{"compound": "TlC6OF5", "space_group": "P-1, #2", "method": "r2SCAN+rVV10 shifted to the HSE06 gap", "direct optical absorption onset E_onset at 1 μm⁻¹ [eV]": 4.29, "computed onset–gap separation (E_onset − E_gap) [eV]": 0.68, "direct optical absorption onset E_onset at 10 μm⁻¹ [eV]": 4.84, "coefficient of direct absorption for 589 nm light [per μm]": 0.00, "ideal solar conversion efficiency of a 0.5 micron thick PV cell without phonon-assisted absorption [%]": 0.0}